compound & theory & r2SCAN m_orb at the site with the largest local moment [μB] \\
\hline
hexagonal VSi₂ & r²SCAN with spin-orbit coupling in second variation & 0.001 \\